Computed values

## TiIrAl in I4mm
PBE results
unit cell volume (6 atoms): 90.70 Å³
volume per atom: 15.12 Å³

## NaZn2AlSe4 in I-42m, No. 121
vdW-DF results
unit cell volume: 423.2 Å³
number of formula units Z: 2
volume per atom: 26.45 Å³

## Zr3Os4Si2 in P-6, No. 174
PBE results
unit cell volume: 146.7 Å³
number of atoms in the cell: 9
volume per atom: 16.30 Å³

## Hf2CN in P4/mmm
LDA results
unit cell volume: 46.31 Å³
number of atoms in the cell: 4
volume per atom: 11.58 Å³

## HfMoN2 in P-6, No. 174
PBE results
unit cell volume: 141.1 Å³
number of formula units Z: 3

## Li2MnCl4 in Imma, No. 74
r2SCAN+U results
unit cell volume (Z = 4): 576.8 Å³

## Ba4ScNb3O12 in Im-3m, No. 229
r2SCAN results
unit cell volume (Z = 2): 555.6 Å³
volume per atom: 13.89 Å³

## InAlTe3 in Cmc21
r2SCAN+D3(BJ)-ATM results
unit cell volume (Z = 4): 652.8 Å³

## rock-salt indium monoselenide in Fm-3m, No. 225
r2SCAN+rVV10 results
unit cell volume (Z = 4): 198.1 Å³

## KGaH4 in I41/amd
HSE06 results
unit cell volume: 366.5 Å³
number of atoms in the cell: 24

## Ba3Pd2Zn4 in C2/m
r2SCAN results
unit cell volume (18 atoms): 477.4 Å³
volume per atom: 26.52 Å³

## MgAgFeF6 in P321
PBE+U results
unit cell volume: 359.1 Å³
number of atoms in the cell: 27
volume per atom: 13.30 Å³

## W3SnSe6Te2 in P-6m2, No. 187
optB88-vdW results
unit cell volume (Z = 1): 290.6 Å³

## InTaS3 in Pnma, No. 62
r2SCAN+rVV10 results
unit cell volume: 442.6 Å³
number of formula units Z: 4

## hcp platinum in P63/mmc, No. 194
PBE results
unit cell volume (2 atoms): 31.49 Å³
volume per atom: 15.75 Å³

## B4N3As in Imm2, No. 44
GFN1-xTB (tight binding) results
remark: doubtful: it relaxed to a cell whose proportions differ from the given one's by over 8%
unit cell volume: 163.5 Å³
number of formula units Z: 2
volume per atom: 10.22 Å³

## wurtzite-stannite copper cadmium germanium sulfide
r2SCAN results
unit cell volume (Z = 2): 316.8 Å³
volume per atom: 19.80 Å³

## LiY4Si3 in I4/mcm, No. 140
r2SCAN results
unit cell volume: 739.8 Å³
number of formula units Z: 4

## ZrSeS in P2/m, No. 10
vdW-DF3-opt1 results
unit cell volume: 140.8 Å³
number of atoms in the cell: 6

## BaFe2P2 in I4/mmm, No. 139
r2SCAN results
unit cell volume (10 atoms): 192.9 Å³

## Zr2SbSi3 in C2/m, No. 12
PET-OMat-S (machine-learned potential) results
unit cell volume (Z = 4): 445.2 Å³

## W3TiS2Se6 in P3m1, No. 156
PBE+D3(BJ) results
unit cell volume: 232.8 Å³
number of atoms in the cell: 12
volume per atom: 19.40 Å³

## Na2Cu2Si4O11 in P-1
r2SCAN results
unit cell volume (19 atoms): 262.6 Å³

## CaIrMnSi2 in I-4m2, No. 119
r2SCAN results
unit cell volume: 165.2 Å³
number of atoms in the cell: 10
volume per atom: 16.52 Å³

## FeRhPdGa in F-43m
OFR2 results
unit cell volume: 216.1 Å³
number of atoms in the cell: 16

## TaNb3C4 in Pm-3m
SCAN+rVV10 results
unit cell volume: 88.83 Å³
number of formula units Z: 1
volume per atom: 11.10 Å³

## lead metavanadate in Pnma, No. 62
PET-OMat-S (machine-learned potential) results
unit cell volume: 480.4 Å³
number of formula units Z: 4

## LiAl(PO4)(OH) in P-1, No. 2
r2SCAN+rVV10 results
unit cell volume: 159.1 Å³
number of atoms in the cell: 18

## Bi2LaGaO6 in R3, No. 146
r2SCAN results
unit cell volume (hexagonal axes): 445.4 Å³
number of formula units Z: 3

## Rb4HfSe4 in I-42m, No. 121
PBEsol results
unit cell volume (Z = 2): 862.1 Å³

## pyrite-type NiSe2 in Pa-3
revTPSS results
unit cell volume (Z = 4): 200.2 Å³

## Co6Cu2FeNi in Amm2, No. 38
EAM (force field) results
unit cell volume: 226.5 Å³
number of atoms in the cell: 20